{"compound": "CaRhIr2B2", "space_group": "Cmmm, No. 65", "method": "r2SCAN", "energy of formation [eV/atom]": -0.67}
{"compound": "CsTlAg2I4", "space_group": "I222, No. 23", "method": "r²SCAN+rVV10", "energy of formation [eV/atom]": -0.70}
{"compound": "ZnTiWO6", "space_group": "P3, No. 143", "method": "HSE06", "energy of formation [eV/atom]": -2.30}
{"compound": "SrAu3Sn", "space_group": "I4mm", "method": "r2SCAN", "energy of formation [eV/atom]": -0.53}
{"compound": "BaSrSnS4", "space_group": "P2_1/m, No. 11", "method": "MS1", "remark": "doubtful: it includes the strain energy of another functional's geometry", "energy of formation [eV/atom]": -1.54}
{"compound": "Y2Cu5Be2Al3", "space_group": "C2/m", "method": "r2SCAN", "energy of formation [eV/atom]": -0.38}
{"compound": "L21 ScPd2Al", "method": "r2SCAN", "energy of formation [eV/atom]": -0.97}
{"compound": "ScMoMn4", "space_group": "F-43m, No. 216", "method": "r2SCAN", "energy of formation [eV/atom]": 0.04}